First-principles data

We ran DFT (r2SCAN) on MgMnSc4S8 (space group R3m) and found that its Pugh's ratio B/G is 3.08, its compressional wave velocity is 6.20 km/s, its transverse sound velocity is 2.95 km/s, its Debye-averaged speed of sound is 3.32 km/s, its θ_D is 355 K and its minimal lattice thermal conductivity (k_min) is 0.87 W/m-K.
When a substitutional aluminum impurity at the germanium site (Al_Ge) in Rb₂GeS₃ (space group C2/m) is calculated with r2SCAN+rVV10 with HSE06 band edges, the photoluminescence linewidth at 300 K for recombination of a conduction-band electron with the defect in charge state 0 is 0.49 eV.